Calculated properties

We ran r2SCAN with HSE06 band edges on the point defect N(i) in CuAu-ordered Ga0.5Al0.5N (remark: further charges may be stable) and found that its unpaired-spin count for q = +2 is 1, its unpaired-spin count for q = +1 is 2, its unpaired-spin count for q = 0 is 1 and its unpaired-spin count for q = -1 is 0.00.

When amorphous Si0.47La0.36Sr0.09Ti0.08O1.73 is calculated with HSE06 hybrid DFT (remark: a learned potential made the glass), the calculated E_g (with band tails) is 5.218 eV.

When FrAs2S4 (P-1) is calculated with r2SCAN+rVV10, the V/N is 28 Å³/atom.

We ran PET-OMat-S (machine-learned potential) on karelianite (V2O3) (remark: doubtful: it relaxed to a cell whose proportions differ from the given one's by over 8%) and found that its lowest zone-centre optic mode frequency (negative when imaginary) is 209.0 cm-1.

When GaNbO4 (C2/m) is calculated with r2SCAN meta-GGA, the ε(0) is 15.

When alpha-GaPO4 (P3_121) is calculated with r2SCAN meta-GGA, the piezoelectric stress coefficient e_33 maximized over crystal orientation is 0.22 C m⁻², the largest longitudinal piezoelectric charge coefficient is 4.9 pC/N, the largest shear component of the piezoelectric strain tensor is 9.9 pC/N, the hydrostatic charge coefficient d_h (absolute value) is 0.0 pC/N, the maximum longitudinal g coefficient is 94.3 mV m/N and the highest thickness coupling coefficient k_t² is 1.5 %.

When sodium barium phosphide (Na4BaP2) (R-3m) (in the Na4RaP2 lattice) is calculated with r2SCAN meta-GGA, the lowest zone-centre optic mode frequency (negative when imaginary) is 60.66 cm-1.

When lanthanum yttrium scandium oxide (La3YSc4O12) (Pm) is calculated with r2SCAN meta-GGA, the average frequency weighted by the La partial VDOS is 131 cm-1, the average frequency weighted by the Y partial VDOS is 162 cm-1, the average frequency weighted by the Sc partial VDOS is 299 cm-1 and the average frequency weighted by the O partial VDOS is 383 cm-1.